Simulation summary

With rev-vdW-DF2, we obtain for PtRuNi2Si2 (P4mm) a cell volume V (Z = 1) of 74.95 Å³.
Calculations on pyrochlore Y2Ti2O7 (Fd-3m, cubic) with r²SCAN+rVV10 yield a cell volume V (Z = 8) of 1022 Å³ and a volume per atom of 11.61 Å³.
Calculations on LiZr2N3 (P3112, trigonal) with DFT-r2SCAN yield a cell volume V (Z = 6) of 422.6 Å³.
Calculations on half-Heusler TiNiGe (F-43m, cubic) with DFT-r2SCAN yield a cell volume V of 177.4 Å³ and a number of atoms in the cell of 12.
Calculations on Sr3CrRh2O9 (P4/mmm) with DFT-r2SCAN yield a volume of the unit cell (15 atoms) of 177.8 Å³.
Calculations on CsAgF2 (R-3m, rhombohedral) with PBE+D3(BJ) yield a unit cell volume (hexagonal axes) of 244.3 Å³ and a number of atoms in the cell of 12.
Calculations on wolframite-type MgWO4 with PET-OMAD-S (machine-learned potential) yield a volume of the conventional unit cell of 131.6 Å³, a number of atoms in the cell of 12 and a volume per atom of 10.96 Å³.
Calculations on ICl (Cm, monoclinic) with DFT (LDA) yield a conventional cell volume (8 atoms) of 267.7 Å³ and a volume per atom of 33.46 Å³.
Calculations on Ta2V3Ni (R-3m) with optB88-vdW yield a unit cell volume (hexagonal axes, 18 atoms) of 260.7 Å³ and a volume per atom of 14.48 Å³.
With r²SCAN+U+rVV10, we obtain for Mn3O(OH)5 (P1) a cell volume (Z = 1) of 120.8 Å³.
With PET-OMAD-S (machine-learned potential), we obtain for Sc4Ru3Ir (Im-3m, cubic) a cell volume V (16 atoms) of 254.4 Å³.
With PET-OMat-S (machine-learned potential), we obtain for Mn3FeNi4 (P4/mmm, tetragonal) a unit cell volume (8 atoms) of 96.03 Å³.
With SCAN+rVV10, we obtain for PbCdS2 (Amm2, orthorhombic) a cell volume of 190.0 Å³, a number of atoms in the cell of 8 and a volume per atom of 23.75 Å³.
Calculations on CsGaS2-mC16 with DFT-PBE yield a conventional cell volume (Z = 4) of 529.9 Å³ and a volume per atom of 33.12 Å³.
With MACE-MPA-0 (machine-learned potential), we obtain for YCd4SbS3O (Pmmm) a conventional cell volume of 238.1 Å³ and a number of atoms in the cell of 10.
With r²SCAN+D3(BJ), we obtain for GeHfO3 (R3m, rhombohedral) a cell volume V (hexagonal axes, Z = 3) of 209.1 Å³ and a volume per atom of 13.94 Å³.
Calculations on BaFeCl5 (C2/c, monoclinic) with DFT-r2SCAN yield a volume of the conventional unit cell (28 atoms) of 719.9 Å³.
With DFT (LDA), we obtain for Sr2ZnTe2F2 (P-4m2) a cell volume (7 atoms) of 155.1 Å³.
Calculations on Ni3PtSi8 (Pm-3m, cubic) with MACE-MPA-0 (machine-learned potential) yield a volume of the unit cell of 170.7 Å³, a number of atoms in the cell of 12 and a volume per atom of 14.23 Å³.
With DFT-HSE06, we obtain for LaB6 (Pm-3m, cubic) a cell volume V of 70.98 Å³ and a number of formula units Z of 1.
With DFT (LDA), we obtain for RbLiZnSe2 (I-4m2, tetragonal) a cell volume V (10 atoms) of 223.9 Å³ and a volume per atom of 22.39 Å³.
With PET-MAD-S 1.6 (machine-learned potential), we obtain for Ta5MoN6 (P-6m2) a volume of the conventional unit cell (Z = 1) of 127.7 Å³.
Calculations on Li2GeTeO6 (R3, rhombohedral) with DFT-r2SCAN yield a cell volume V (hexagonal axes, 30 atoms) of 311.4 Å³.
Calculations on LiFe2F6 (C2, monoclinic) with r²SCAN+U yield a volume of the unit cell of 612.4 Å³ and a number of formula units Z of 6.